DFT results

trigonal B2Na3O6Sc (P312, No. 149) by r²SCAN => conventional cell volume 140.8 Å³, number of atoms in the cell 12
tetragonal AuHfTa (P4/nmm, No. 129) by PET-OMAD-S (machine-learned potential) => conventional cell volume (6 atoms) 110.4 Å³, volume per atom 18.41 Å³
CsRu3RhAs4 (Pma2) by r2SCAN+rVV10 => conventional cell volume (Z = 2) 478.1 Å³
anatase (titanium dioxide) by GFN1-xTB (tight binding) => conventional cell volume 122.2 Å³, number of atoms in the cell 12
hexagonal Bi3Pd4Sb (P-6m2, No. 187) by GGA-PBEsol => conventional cell volume 173.2 Å³, number of formula units Z 1
monoclinic AgBi2CsO4 (C2/m, No. 12) by r2SCAN+rVV10 => conventional cell volume (Z = 2) 339.4 Å³
cubic perovskite barium titanate by GGA-PBE => conventional cell volume (5 atoms) 65.50 Å³, volume per atom 13.10 Å³
monoclinic LiN6TaZr3 (C2, No. 5) by r²SCAN => conventional cell volume (22 atoms) 272.4 Å³
hexagonal BaNbS3 (P6_3/mmc, No. 194) by r²SCAN => conventional cell volume (10 atoms) 237.3 Å³
rock-salt lithium bromide by r2SCAN+SOC => conventional cell volume (8 atoms) 164.4 Å³, volume per atom 20.55 Å³
Li2PbO3 (Cmc21) by GGA-PBEsol => conventional cell volume (24 atoms) 299.5 Å³
triclinic C26H17I2NO4 (P-1, No. 2) by r2SCAN+D3(BJ) (remark: doubtful: the cell isn't fully relaxed) => conventional cell volume (Z = 2) 1136 Å³
trigonal LiMnO4Ti (P3_121, No. 152) by r2SCAN+U => conventional cell volume 445.2 Å³, number of formula units Z 6
orthorhombic Cl4Cu2K (Fddd, No. 70) by r2SCAN+U+rVV10 => conventional cell volume (56 atoms) 1328 Å³, volume per atom 23.72 Å³
cubic silver telluride (F-43m, No. 216) by GGA-PBE => conventional cell volume 292.2 Å³, number of formula units Z 4
cubic CaF6W (Fm-3m, No. 225) by r²SCAN (remark: doubtful: two programs disagree under PBEsol) => conventional cell volume (Z = 4) 600.4 Å³
AcTaO4 (I41/a) by r²SCAN => conventional cell volume (Z = 4) 367.2 Å³
rhombohedral AuClIK (R3m, No. 160) by SevenNet-0 (machine-learned potential) => conventional cell volume (hexagonal axes, 12 atoms) 552.3 Å³
orthorhombic Pb3S2Se2Sn (Cmmm, No. 65) by r²SCAN => conventional cell volume 441.2 Å³, number of formula units Z 2
rhombohedral AlCu2Ga3O8 (R-3m, No. 166) by HSE => conventional cell volume (hexagonal axes) 424.6 Å³, number of formula units Z 3
orthorhombic Al2MnSn (Cmcm, No. 63) by r²SCAN => conventional cell volume 287.2 Å³, number of formula units Z 4
PbSnSbF (Amm2) by rev-vdW-DF2 => conventional cell volume (Z = 2) 213.4 Å³
IrZn4C3 (P-3m1) by r²SCAN => conventional cell volume 865.9 Å³, number of formula units Z 8
GeZn3O4 (P3m1) by MACE-MPA-0 (machine-learned potential) => conventional cell volume (Z = 1) 108.3 Å³
orthorhombic H2ISTl (Pmma, No. 51) by r2SCAN+rVV10 => conventional cell volume (10 atoms) 286.1 Å³
orthorhombic Ir3Nb2Pt3 (Fmmm, No. 69) by AM05 => conventional cell volume (Z = 4) 478.9 Å³
orthorhombic Cl7H15N6Ta2 (Cmcm, No. 63) by r2SCAN+rVV10 => conventional cell volume (Z = 4) 1595 Å³
tetragonal AgBr2Cs (P4/nmm, No. 129) by r2SCAN+rVV10 => conventional cell volume (8 atoms) 276.9 Å³
ZrRuNiSi2 (I-4m2) by GGA-PBEsol => conventional cell volume 142.9 Å³, number of formula units Z 2
monoclinic CoLi4O6Ti (C2/m, No. 12) by r2SCAN+U => conventional cell volume 403.2 Å³, number of atoms in the cell 48
trigonal ordered Mg0.5Zn0.5O (P3m1, No. 156) by MACE-MPA-0 (machine-learned potential) => conventional cell volume 196.4 Å³, number of atoms in the cell 16
cubic Ir7Ti (Fm-3m, No. 225) by optB86b-vdW => conventional cell volume 459.8 Å³, number of atoms in the cell 32